First-principles data

r²SCAN run on monoclinic Rh4SiB (C2/c) finished: unit cell volume (Z = 4) = 315.6 Å³
PET-OMat-S (machine-learned potential) run on tetragonal NiPtFe2 (I4/mmm) finished: unit cell volume = 100.9 Å³, number of atoms in the cell = 8
r²SCAN run on triclinic HfTaC (P-1) finished: unit cell volume (Z = 2) = 89.63 Å³, volume per atom = 14.94 Å³
MACE-MPA-0 (machine-learned potential) run on cubic SnRuVTi (F-43m) finished: unit cell volume = 254.6 Å³, number of formula units Z = 4
r²SCAN+U run on monoclinic Nb2Sn3Ni3Li4O16 (Cm) finished: unit cell volume = 618.2 Å³, number of formula units Z = 2, volume per atom = 11.04 Å³
MACE-MPA-0+D3(BJ) (machine-learned potential) run on KInC2O6 (R-3) finished: unit cell volume (hexagonal axes, 30 atoms) = 406.1 Å³
r²SCAN run on cubic V3MnN4 (Pm-3m) finished: unit cell volume (Z = 1) = 71.92 Å³
GGA-PBEsol run on tetragonal InScY2N4 (P4mm) finished: unit cell volume = 105.5 Å³, number of atoms in the cell = 8, volume per atom = 13.19 Å³